Calculated properties

Compound, Symmetry, Method, Result
lithium cyanamide, #166, DFT (r2SCAN), cell volume (hexagonal axes) 157.6 Å³; number of atoms in the cell 15
Al₃In₃NP₅, #156, N12, cell volume 247.6 Å³; number of formula units Z 1